| Compound | Space group | Method | Result |
|---|---|---|---|
| W5TaAl2 | P-4m2 | optB88-vdW | unit cell volume (8 atoms) 127.1 Å³ |
| BaSrTi2O6 | P4/mmm | AM05 | cell volume 122.7 Å³; number of atoms in the cell 10; volume per atom 12.27 Å³ |
| AuCoO2 | P63/mmc | MS-PBEl | unit-cell volume 88.52 Å³; number of formula units Z 2 |
| ordered GeSb2Se1.5Te2.5 | R3m | rev-vdW-DF2 | unit cell volume (hexagonal axes, 42 atoms) 1182 Å³; volume per atom 28.15 Å³ |